formula & space group & theory & result \\
\hline
orthorhombic CdHgMg2S2Se2 & No. 25 & PET-OMAD-S (machine-learned potential) & conventional cell volume 203.3 Å³; number of formula units Z 1 \\
Mg4Hg3S6Se & R3m & PET-OMat-S (machine-learned potential) & conventional cell volume (hexagonal axes) 1061 Å³; number of formula units Z 3; volume per atom 25.25 Å³ \\
tetragonal Ba4Hf3S10 & No. 139 & GGA-PBEsol & conventional cell volume 860.4 Å³; number of atoms in the cell 34 \\
orthorhombic LiSi7SnY7 & No. 59 & r²SCAN & conventional cell volume (32 atoms) 701.4 Å³ \\